formula	space group	theory	cell volume V (Z = 2) [Å³]	volume per atom [Å³]
BiSb5Te9	Cm	PET-OMat-S+D3(BJ) (machine-learned potential)	970.9	32.36